Q: What does r2SCAN+rVV10 shifted to the HSE06 gap give for OsRbOCl$_{4}$ (C2/m)?
A: The calculated absorption onset energy minus bandgap is 0.01 eV, the energy at which direct absorption first reaches 10 per micrometre is 2.22 eV and the η$_{max}$ of an ideal 0.5 μm thick solar cell (direct transitions only) is 28.3 %.

Task: estimate the r2SCAN result for TlCeO$_{5}$P (C2/c).
Answer: calculated direct band gap with SOC 1.60 eV

Task: estimate the r2SCAN result for PtPd$_{6}$Mg (P4/mmm).
Answer: imaginary dielectric function ε$_{2}$ (interband only) at 3 eV 11 and imaginary dielectric function ε$_{2}$ (interband only) at 5 eV 5.1

Q: What does HSE06 give for RbCdCo2Br8 (R-3)?
A: The highest Co on-site moment magnitude within atom-centered spheres is 2.68 μB and the highest Br on-site moment magnitude within atom-centered spheres is 0.20 μB.

Task: estimate the r2SCAN result for IrY$_{2}$Ge$_{6}$ (Cmce).
Answer: density of states at the Fermi energy 0.21 per eV per atom

Q: What does HSE06 give for O at the N position in beta-silicon nitride (P6$_{3}$/m)?
A: The metastable trap level E$_{t}$ − E$_{v}$ (+/0) is 4.14 eV and the metastable trap depth E$_{c}$ − E$_{t}$ (+/0) is 1.63 eV.

Task: estimate the r2SCAN+rVV10 result for Ba2AuS (Pmmn).
Answer: λ$_{dip}$ (reflectance) 600 nm and minimum reflectance of the dip 8 %

Task: estimate the r2SCAN result for Ru$_{3}$Sc$_{3}$Ge$_{2}$B (P$\bar{6}$2m).
Answer: plasma frequency 3.23 eV, root mean square (RMS) electron velocity on the Fermi surface 4.55 ×10⁵ m/s, ρλ 22.2 ×10⁻¹⁶ Ω m², ħω_p,min 2.22 eV, Drude plasma energy (maximum over directions) 4.64 eV and electrical resistivity times electron mean free path (ρ·λ) for transport along the best axis 11.2 ×10⁻¹⁶ Ω m²

Task: estimate the r2SCAN result for MgAg2HfTe4 (I-42m).
Answer: reciprocal of the direction-averaged inverse hole effective mass 0.973 mₑ and highest Γ-point phonon frequency of the simulation cell 224.0 cm-1

Q: What does r2SCAN give for Sn$_{6}$Au$_{3}$Co (P2$_{1}$/c)?
A: The modulus of the Co atomic spin moment with SO coupling is 0.81 μB.

Q: What does r2SCAN+U give for Fe$_{3}$Ba$_{3}$O$_{8}$ (Amm2)?
A: The enthalpy of formation is -2.25 eV per atom.

Task: estimate the r2SCAN+rVV10 result for orthorhombic silicon diphosphide (Pnma).
Answer: m$_{h}$* along a 0.76 mₑ, hole effective mass along b 1.3 mₑ and hole effective mass along [001] 1.9 mₑ

Q: What does r2SCAN give for ZnAg$_{3}$Mg (C2/c)?
A: The plasma frequency is 7.86 eV, the root mean square (RMS) electron velocity on the Fermi surface is 12.4 ×10⁵ m/s, the ρλ is 10.2 ×10⁻¹⁶ Ω m², the ħω_p,min is 6.91 eV, the Drude plasma energy (maximum over directions) is 8.59 eV and the electrical resistivity times electron mean free path (ρ·λ) for transport along the best axis is 8.80 ×10⁻¹⁶ Ω m².

Task: estimate the r2SCAN result for Hf$_{5}$Se$_{3}$S (Cm).
Answer: density of states within about 0.2 eV of the Fermi energy 0.430 states/eV per atom

Q: What does r2SCAN+rVV10 shifted to the HSE06 gap give for C$_{24}$H$_{32}$N$_{2}$NiO$_{10}$ (P$\bar{1}$)?
A: The energy at which direct absorption first reaches 1 per micrometre is 3.85 eV, the calculated absorption onset energy minus bandgap is 0.32 eV, the energy at which direct absorption first reaches 10 per micrometre is 4.35 eV, the 589 nm absorption coefficient due to k-conserving transitions is 0.00 per μm and the η$_{max}$ of an ideal 0.5 μm thick solar cell (direct transitions only) is 0.2 %.

Task: estimate the r2SCAN result for Ta$_{3}$TiMg$_{3}$N$_{8}$ (R$\bar{3}$m).
Answer: optical reflectivity R at 450 nm 35 %, optical reflectivity R at 550 nm 29 %, optical reflectivity R at 633 nm 23 % and optical reflectivity R at 650 nm 22 %